Simulation summary

crystal & space group & case & theory & remark & result \\
\hline
C18H24N2O4 & P-1, No. 2 & - & r2SCAN+rVV10 & - & average C Bader charge 0.30 e; average H Bader charge 0.10 e; average O Bader charge -1.25 e; average N Bader charge -1.35 e \\
MnSiN2 & Pna21 & - & r2SCAN and HSE06 & - & largest squared electromechanical coupling factor for thickness-shear vibration 2.8 %; maximum e_31,f of a clamped film 0.80 C m⁻²; largest piezoelectric energy harvesting (PEH) figure of merit 6.7 GPa \\
Pb3 Si2 Sn5 & Imm2, No. 44 & in the Sn5Ge3Si2 lattice & r2SCAN & - & N(E) within ~0.2 eV of E_F 0.054 states/eV per atom \\
amorphous Sb32Si7Te61 & - & - & r2SCAN+rVV10 & a learned potential made the glass & mean Z*_Sb 3.36 e; mean Z*_Si 2.17 e; mean Z*_Te -2.01 e \\
Ge5 Yb3 & P-62m, No. 189 & - & r2SCAN & - & real dielectric function ε_1(633 nm) 9.5; imaginary part of the relative permittivity at 633 nm 20 \\
SrCu3Se3 & R-3 & - & r2SCAN & - & average QTAIM atomic volume of Sr 18.9 Å³; average QTAIM atomic volume of Cu 14.3 Å³; average QTAIM atomic volume of Se 29.7 Å³ \\
S2 Se2 Sn3 & C2/m, No. 12 & - & HSE06 with spin–orbit coupling & - & Seebeck coefficient S of the undoped material in its most conductive direction at 600 K -651 uV/K; Seebeck coefficient S of the undoped material in its most conductive direction at 900 K -431 uV/K; S (undoped, second-best conducting axis, 600 K) -474 uV/K; S (undoped, second-best conducting axis, 900 K) -376 uV/K; Seebeck coeff. (intrinsic, 3rd most conductive direction, 600 K) 453 uV/K; Seebeck coeff. (intrinsic, 3rd most conductive direction, 900 K) 232 uV/K \\
Al1 Hf1 Ir1 Mg1 & F-43m, No. 216 & - & SevenNet-0 (machine-learned potential) & - & E_form -0.51 eV per atom \\
Ca2MnIr3 & R-3m & - & r2SCAN & - & shear elastic modulus 53 GPa; elastic modulus 141 GPa \\
TlCrSeO6 & P312 & - & r2SCAN & - & per-atom electron population of the occupied Se(4p) states 1.5; occupied Se 4p band centre relative to E_F -7.54 eV; per-atom electron population of the occupied O(2p) states 4.8; occupied O 2p band centre relative to E_F -3.93 eV \\
Bi2Fe1.5Al2.5O9 & Pbam, No. 55 & statistically disordered mixed crystal & r2SCAN+U & - & atomic volume 12.6 Å³ per atom \\
Ag2 As1 O4 Tl1 & I-42m, No. 121 & - & r2SCAN with spin–orbit coupling & - & valence-band spin-splitting energy 0.00 meV; spin splitting of the conduction band 4 meV; conduction-band spin-splitting coefficient α 0.17 eV Å \\
As1 K2 Mg2 P1 & P4mm, No. 99 & arsenic-site oxygen & r2SCAN+rVV10 with HSE06 band edges & - & ZPL position for hole capture by a center of charge 0 1.67 eV; relaxation energy for hole capture in charge state 0 0.30 eV; mean phonon energy ħω for hole capture at q = 0 35 meV; Huang–Rhys factor (lower bound) for hole capture in the 0 charge state 8.7; crossing-point barrier for nonradiative multiphonon hole capture by the center in charge state 0 1.57 eV; free-to-bound emission peak (radiative hole capture, initial q = 0) 1.37 eV \\
B2 Ca1 Li4 O6 & Pnnm, No. 58 & oxygen-site vacancy, Wyckoff site 4g, x = 0.07, y = 0.65, z = 0 & r2SCAN with HSE06 band edges & further charges may be stable & transition level ε(2+/1+) measured from the VBM 3.02 eV; transition level ε(2+/1+) measured down from the CBM 3.66 eV; transition level ε(1+/0) measured from the VBM 3.37 eV; transition level ε(1+/0) measured down from the CBM 3.31 eV \\
Ga2 O3 & - & carbon hopping between interstitial positions, β-phase, neutral & r2SCAN & this method missed its lab check & migration energy E_m parallel to [0 1 0] 1.81 eV \\
Co1 Nb5 W4 & P4/mmm, No. 123 & (100) plane strained biaxially by +3% & r2SCAN & not the ground state; doubtful & cell parameter along the c axis 16.33 Å; volumetric mass density 12.36 g/cm^3; ⟨d_NN⟩ 2.792 Å; shortest W–neighbor distance in the first coordination shell 2.797 Å; largest W–ligand distance in the first coordination shell 3.350 Å; ε_⊥ (normal to the (100) plane) -2.423 % \\
P4/nmm BaZrN2(001) on P63/mmc SrIn2P2(0001) & - & - & r2SCAN+rVV10 & - & ideal work of separation (W_sep) 0.65 J/m^2; shortest interfacial contact distance 2.17 Å; interface dipole Δ -2.14 eV \\
double perovskite Sr2CoNbO6 & Fm-3m, No. 225 & - & r2SCAN+U & - & bulk modulus B_0 188 GPa \\
Au1 In1 Ni2 & Pm-3m, No. 221 & - & r2SCAN & - & E_form -0.05 eV per atom \\
F8 Ga2 In1 Tl1 & P-3m1, No. 164 & - & r2SCAN & - & atomic volume 22.2 Å³ per atom \\
Au4 Ga1 & Cmmm, No. 65 & - & r2SCAN & - & Im ε_inter at ħω = 3 eV 6.0; Im ε_inter at ħω = 5 eV 5.2 \\
wurtzite CdSe & - & selenium-site nitrogen & r2SCAN+rVV10 with HSE06 band edges & further charges may be stable & number of unpaired electrons per defect of charge 0 1; number of unpaired electrons per defect of charge -1 0.00 \\
Mg3 Se2 Te1 & Imm2, No. 44 & - & HSE06 & without LO-TO splitting & highest phonon wavenumber at q = 0 (without LO–TO splitting) 293 cm^-1 \\
Rb3Pa2O5F2 & I4/mmm & - & r2SCAN & - & local magnetic moment on Pa 0.40 Bohr magnetons \\
Tb2 Te6 Tl3 Y1 & C2/m, No. 12 & - & r2SCAN+rVV10 & - & electron band mass 0.58 m_0 \\
Ru2 Si1 Ti1 & Fm-3m, No. 225 & - & HSE06+D3 & - & E_form -1.28 eV per atom \\
CuTi2O2(PO4)2 & P21/c & at 600 K & r2SCAN & - & frequency at which the normalised accumulated lattice thermal conductivity reaches 50% 74 cm^-1; frequency at which the normalised accumulated lattice thermal conductivity reaches 90% 417 cm^-1 \\
Cu2 Pt3 W1 & P4/mmm, No. 123 & (101) surface plane, t_film = 10.7 Å & rMS-RPBEl & - & electron work function 4.87 eV \\
Bi2 Cu1 Mn1 O6 & C2/m, No. 12 & - & r2SCAN+U & - & d_NN(Mn–O) 1.88 Å; d_NN(Cu–O) 1.96 Å; d_NN(Bi–O) 2.26 Å \\
Ba1 Cu2 Hf1 S4 & I222, No. 23 & -1.2% uniaxial deformation along [100] & PBEsol & - & minimum optical phonon frequency ω_min at the Γ point (imaginary modes negative) -31.43 cm^-1; mean clamped-ion dielectric constant 7.280; isotropically averaged refractive index n(λ → ∞) 2.698 \\
NiAs-type MoN & - & (0001) surface plane, terminated by a half-occupied layer of N, with Mo beneath & r2SCAN & - & surface energy γ 2.72 J/m^2 \\
FeCo5 & P-62m & - & r2SCAN & - & lightness (L*) 84; CIELAB a* (+ red, − green) -1; CIELAB b* (+ yellow, − blue) -2; chroma C* 3 \\